First-principles data

Compound, Symmetry, Method, Result
triclinic CdHg2S4Zn, "P1, #1", Stillinger-Weber (force field), volume of the conventional unit cell 378.4 Å³; number of formula units Z 2
tetragonal Cl2ILi2Tl, "I-42m, #121", HISS, cell volume V (Z = 4) 646.3 Å³
trigonal AlGaNP, "P3m1, #156", PBEsol, cell volume V (4 atoms) 60.15 Å³
Ni2B, I4/mcm, PBE, cell volume V (12 atoms) 105.6 Å³